a learned potential (on structures that it relaxed and DFT didn't) gives Na4Zr2Si3O12 in R-3c (ion: Na, by: vacancy, directions: 1) a migration barrier for Na by vacancies along the easiest path, by a learned potential of 0.13 eV.